| Formula | Space group | Functional | Result |
|---|---|---|---|
| LuCu16B15S32 | P-4, No. 81 | B3LYP | conventional cell volume (64 atoms) 979.8 Å³ |
| C | Fd-3m, No. 227 | SCC-DFTB (tight binding) | volume of the conventional unit cell (8 atoms) 45.03 Å³ |
| AgCu5 | Cmmm, No. 65 | PBEsol | conventional cell volume 147.0 Å³; number of formula units Z 2 |
| CaPtGeSi2 | I4mm, No. 107 | HSE06 | unit cell volume 182.7 Å³; number of atoms in the cell 10 |
| Mg2MnPN4 | Fmm2, No. 42 | PBEsol | conventional cell volume (Z = 4) 352.1 Å³ |
| La2InGaO6 | C2/m, No. 12 | PBEsol | cell volume V (20 atoms) 256.0 Å³ |
| Ag2ZnSiO4 | Pc, No. 7 | PBEsol | unit cell volume 204.6 Å³; number of atoms in the cell 16 |
| K2MnO4 | C2/m, No. 12 | r2SCAN+U+rVV10 | unit cell volume 450.8 Å³; number of formula units Z 4 |